First-principles data

Task: estimate the DFT (r2SCAN) result for Zr4AuGe in P4/mcc.
Answer: unit-cell volume 248.1 Å³, number of atoms in the cell 12 and volume per atom 20.68 Å³

Q: What does DFT (r2SCAN) give for Cu2ZnGa2Se5 in Cm?
A: The unit-cell volume is 440.3 Å³ and the number of atoms in the cell is 20.

Task: estimate the PET-OMat-S (machine-learned potential) result for MoZr2N in C2/m.
Answer: unit-cell volume (8 atoms) 133.7 Å³

Task: estimate the r²SCAN+rVV10 result for Cu2VTe2 in R-3m.
Answer: unit-cell volume (hexagonal axes) 303.4 Å³ and number of formula units Z 3

Q: What does DFT-PBE give for rock salt lanthanum monosulfide?
A: The unit-cell volume (8 atoms) is 203.6 Å³.

Task: estimate the hybrid DFT (HSE06) result for AgBiO2 in C2/m.
Answer: unit-cell volume (16 atoms) 305.5 Å³

Task: estimate the DFT (r2SCAN) result for KCrGeS3 in P21/m.
Answer: unit-cell volume 273.8 Å³ and number of atoms in the cell 12

Q: What does hybrid DFT (HSE06) give for FeRh4AuGa2 in P4/mmm (remark: doubtful: it relaxed to a cell whose proportions differ from the given one's by over 8%)?
A: The unit-cell volume (8 atoms) is 112.8 Å³.

Q: What does PET-OMAD-S (machine-learned potential) give for barium triselenide in Cmcm?
A: The unit-cell volume (16 atoms) is 519.8 Å³.

Task: estimate the PET-OMat-S (machine-learned potential) result for MoSnS4 in I-4.
Answer: unit-cell volume 389.8 Å³, number of formula units Z 2 and volume per atom 32.49 Å³

Task: estimate the DFT (r2SCAN) result for Mg3MoPt12 in P4/mmm.
Answer: unit-cell volume 242.7 Å³, number of formula units Z 1 and volume per atom 15.17 Å³

Task: estimate the r²SCAN+rVV10 result for Rb2GdScO4 in P2/m.
Answer: unit-cell volume (Z = 1) 127.7 Å³

Task: estimate the hybrid DFT (HSE06) result for SrHg2Si2 in I4/mmm.
Answer: unit-cell volume (Z = 2) 231.3 Å³ and volume per atom 23.13 Å³

Task: estimate the DFT (r2SCAN) result for bismuth selenide in P21/m.
Answer: unit-cell volume 319.2 Å³ and number of atoms in the cell 10

Task: estimate the DFT-PBEsol result for Pb4SSe3 in P4/mmm.
Answer: unit-cell volume (8 atoms) 222.0 Å³

Task: estimate the DFT-PBEsol result for Ni3Ga in I4/mmm.
Answer: unit-cell volume 87.89 Å³ and number of formula units Z 2